Task: estimate the r2SCAN meta-GGA result for RhNiCu (P3m1).
Answer: total spin moment 1.33 μB per formula unit

Task: estimate the r2SCAN meta-GGA result for Mn6FeZnN2 (#123).
Answer: total spin moment 0.00 μB per formula unit

Task: estimate the DFT (PBEsol) result for SrCaCoMoO6 (I-4) (remark: another spin order may be lower).
Answer: total spin moment 3.0 μB per formula unit

Q: What does DFT-LDA give for VZrS2Se2 (P3m1) (remark: another spin order may be lower)?
A: The total spin moment is 1.00 μB per formula unit.

Q: What does r2SCAN meta-GGA give for FeIrAl2 (#225)?
A: The total spin moment is 0.00 μB per formula unit.

Q: What does r2SCAN+rVV10 give for Li2Cu3Ge (#166)?
A: The total spin moment is 0.00 μB per formula unit.

Task: estimate the DFT (PBEsol) result for MnZn3 (#221) (remark: not the ground state).
Answer: total spin moment 2.38 μB per formula unit

Task: estimate the r2SCAN meta-GGA result for Fe4Co4PtNi (#38) (remark: another spin order may be lower).
Answer: total spin moment 19.37 μB per formula unit

Q: What does DFT (PBE) give for WMn (#65) (remark: another spin order may be lower)?
A: The total spin moment is 1.35 μB per formula unit.

Q: What does r2SCAN meta-GGA give for AuInO2 (#166)?
A: The total spin moment is 0.00 μB per formula unit.

Task: estimate the r2SCAN meta-GGA result for ThAl4C4 (#10).
Answer: total spin moment 0.00 μB per formula unit

Q: What does r2SCAN meta-GGA give for CoVS2 (#62)?
A: The total spin moment is 0.03 μB per formula unit.

Q: What does optB86b-vdW give for beta-zirconium nitride iodide?
A: The total spin moment is 0.00 μB per formula unit.

Task: estimate the r2SCANh result for PbGa2O4 (#40).
Answer: total spin moment 0.00 μB per formula unit

Task: estimate the r2SCAN meta-GGA result for PtNi (#164) (remark: other calculations of this phase find no net moment).
Answer: total spin moment 1.18 μB per formula unit

Task: estimate the vdW-DF-cx result for orthorhombic stannous selenide (#62).
Answer: total spin moment 0.00 μB per formula unit